When magnesium thioindate (Fd-3m) is calculated with DFT-r2SCAN, the strongest Raman line is 354 cm-1, the strongest Raman line percent of area is 87, the strongest Raman line efficiency is 300 ×10⁻⁹ per cm per sr, the total Raman efficiency is 340 ×10⁻⁹ per cm per sr and the mean electronic permittivity is 5.61.
When monticellite (calcium magnesium orthosilicate) (Pnma) is calculated with DFT-r2SCAN, the strongest Raman line is 818 cm-1, the strongest Raman line percent of area is 32, the strongest Raman line efficiency is 24 ×10⁻⁹ per cm per sr, the total Raman efficiency is 74 ×10⁻⁹ per cm per sr and the mean electronic permittivity is 2.75.
When junitoite (CaZn2Si2O7·H2O) is calculated with DFT-r2SCAN, the strongest Raman line is 3466 cm-1, the strongest Raman line percent of area is 21, the strongest Raman line efficiency is 25 ×10⁻⁹ per cm per sr, the total Raman efficiency is 120 ×10⁻⁹ per cm per sr and the mean electronic permittivity is 2.83.
When Al3AsSe3 (Cm) is calculated with r2SCAN+rVV10 and r2SCAN, the strongest Raman line is 168 cm-1, the strongest Raman line percent of area is 39, the strongest Raman line efficiency is 1000 ×10⁻⁹ per cm per sr, the total Raman efficiency is 2700 ×10⁻⁹ per cm per sr and the mean electronic permittivity is 6.07.